Computed values

Compound & Space group & Case & Theory & Result & experimental value \\
\hline
TiHfCd2O6 & #146 & uniaxial strain ∥ [0001]: +1.5% & DSH & computed smallest direct gap 5.418 eV & - \\
C6H12Se2 & #2 & - & HSE06+D3 & computed smallest direct gap 2.907 eV & - \\
BeSe (beryllium selenide) & #164 & - & HSE06+D3(BJ) & computed smallest direct gap 5.169 eV & BeSe (zincblende, F-43m): smallest direct gap 5.5 eV (direct gap at zone centre) \\
KHS (potassium hydrosulfide) & #11 & - & GW (G₀W₀@r²SCAN) & computed smallest direct gap 5.933 eV & - \\
anhydrite (CaSO4) & Cmcm & +1.6% uniaxial strain along [100], other dimensions held & DFT-LDA & computed smallest direct gap 6.533 eV & - \\
Nb3VO10 & P1 & +1.6% biaxial strain in the (001) plane, other dimensions held & HSE & computed smallest direct gap 3.504 eV & - \\
GaInSTe2 & #9 & -1.5% equibiaxial strain in (001), other strain components zero & GW (G₀W₀@HSE06) & computed smallest direct gap 2.480 eV & - \\
RuIn3 & P42/mnm & +2.4% shear strain between [001] and [110] & LDA (VWN) & computed smallest direct gap 0.566 eV & - \\
β-gallium oxide & - & - & HSE06@PBE & computed smallest direct gap 4.023 eV & smallest direct gap 4.9 eV (β, ARPES) \\
SrBa2SeO6 & #225 & - & MN12-SX & computed smallest direct gap 4.930 eV & - \\
Al2Mg2S2Se3 & #164 & uniaxial strain ∥ [1-100]: -3% & r²SCAN0 & computed smallest direct gap 3.474 eV & - \\
ZrSe2Br2 & #12 & - & MS-PBEl & computed smallest direct gap 1.500 eV & - \\
AgKC2 & #123 & (110) in-plane biaxial strain of -1.5% & r²SCAN+D3(BJ)-ATM & computed smallest direct gap 2.671 eV & - \\
PtMgO3 & #63 & - & r²SCAN & computed smallest direct gap 2.203 eV & - \\
Ba2ScO3F & P4/nmm & -2.4% uniaxial strain along [001] & HSEsol & computed smallest direct gap 5.274 eV; energy relative to the unstrained cell 3.383 meV/atom; uniaxial stress, positive in tension -2.901 GPa & - \\
BaAgSeF & P4/nmm & +2% uniaxial strain along [100] & HSE & computed smallest direct gap 2.175 eV; energy relative to the unstrained cell 1.945 meV/atom; uniaxial stress, positive in tension 1.374 GPa & - \\
(11-20) Cu2CaS2 surface & #164 & 11.5 Å thick film & DFT-LDA & computed smallest direct gap 1.026 eV & - \\
NaK3Te4O10 & #6 & - & HSE & computed smallest direct gap 3.400 eV & - \\
Sn2ZrCaO7 & #5 & using the CaZrTi2O7 cell parameters & DSH & computed smallest direct gap 6.298 eV & - \\
SrSc2HfO6 & P4/mmm & - & WC & computed smallest direct gap 1.754 eV & - \\
RbBa2TaO5 & Immm & +0.8% biaxial strain in the (010) plane & evGW0@PBEsol & computed smallest direct gap 4.829 eV & - \\
AlGa2BP4 & #38 & uniaxial strain ∥ [010]: -3% & GGA-PBEsol & computed smallest direct gap 0.828 eV & - \\
In2Al4P5Sb & P3m1 & +0.5% biaxial strain in the (10-10) plane & GGA-PBEsol & computed smallest direct gap 0.500 eV & - \\
LuNbO4 (lutetium niobate) & #12 & - & HSE & computed smallest direct gap 5.345 eV & - \\